Computed values

According to r²SCAN, Mn5V4Hf (P4/mmm) has a conventional cell volume (Z = 1) of 142.7 Å³.

At the PET-MAD-S 1.6 (machine-learned potential) level, NiCs2Po2 (Immm) shows a conventional cell volume (Z = 2) of 393.4 Å³.

According to GGA-PBEsol, Al2GaP2As (Imm2) has a conventional cell volume of 253.6 Å³, a number of formula units Z of 2 and a volume per atom of 21.13 Å³.

According to r²SCAN, CuNb3 (Pm-3n) has a conventional cell volume of 132.7 Å³ and a number of atoms in the cell of 8.

At the r²SCAN level, SnIr2Mn (Fm-3m) shows a conventional cell volume (16 atoms) of 249.4 Å³ and a volume per atom of 15.59 Å³.

At the r²SCAN level, Bi2AgO6 (P21/c) shows a conventional cell volume (18 atoms) of 246.4 Å³.

At the HSE06 level, La4Sr3O9 (R3) shows a conventional cell volume (hexagonal axes, 48 atoms) of 888.5 Å³.

According to r²SCAN, IrPTe (Pbca) has a conventional cell volume of 454.7 Å³, a number of atoms in the cell of 24 and a volume per atom of 18.95 Å³.